First-principles data

We ran r2SCAN meta-GGA on orthorhombic Zr5Zn3 [Cmmm] and found that its interband imaginary permittivity ε″ at 3 eV is 14 and its interband imaginary permittivity ε″ at 5 eV is 6.8. When Al on Be's site in ZnBe3Se4 [P-43m] (in the growth that favours it most) is calculated with r2SCAN with HSE06 band edges, the E_form at the VBM (q = +1) is -1.47 eV and the E_form at the VBM (q = -1) is 5.18 eV. When an a-GeMgO3/4H-SiC gate stack is calculated with r2SCAN with hybrid band edges (remark: a learned potential made the glass), the valence band offset (VBO, barrier for holes) is 2.946 eV. Experiment gives unstrained BaF2 (cubic, Fm-3m) a thermal conductivity of 11.7 W/(m K) (286 K). We ran r2SCAN meta-GGA on cubic BaF2 [Fm-3m] (-0.8% biaxial strain in the (110) plane) and found that its wavenumber of the lowest-lying optical phonon at the Brillouin zone centre (negative if imaginary) is 188.1 cm⁻¹, its average lattice thermal conductivity at 300 K is 8.882 W/m·K and its lattice thermal conductivity (κ_xx + κ_yy + κ_zz)/3 at 300 K with one isotope per element is 8.911 W/m·K. We ran r2SCAN+rVV10 on monoclinic Li2PaI8 [C2/m] and found that its average volume per atom is 41.8 Å³ per atom. We ran r2SCAN + SOC on Ag3Sc3TiS8 [R-3m] (remark: The undoped crystal's own electrons and holes change the coefficient by 10 μV/K or more up to 10¹⁹ per cm³ at 900 K, and the second set's often at heavier doping and lower temperature too. Those values hang on the gap, and on giving electrons and holes the same relaxation time. r2SCAN usually makes a gap too narrow. HSE06 gives these bands a gap of 1.61 eV) and found that its conductivity-to-relaxation-time ratio (undoped, a direction, 600 K) is 0.0038 ×10¹⁸ per Ω m s, its conductivity-to-relaxation-time ratio (undoped, a direction, 900 K) is 0.12 ×10¹⁸ per Ω m s, its intrinsic σ/τ along c at 600 K is 0.0033 ×10¹⁸ per Ω m s and its intrinsic σ/τ along c at 900 K is 0.11 ×10¹⁸ per Ω m s. When K3PdH5 [P4/mbm] is calculated with r2SCAN meta-GGA, the theoretical lowest direct bandgap is 3.33 eV. When defect stannite ZnGa2Se4 is calculated with r2SCAN+D3(BJ)-ATM, the maximum phonon frequency at Γ (simulation cell) is 274.4 cm⁻¹.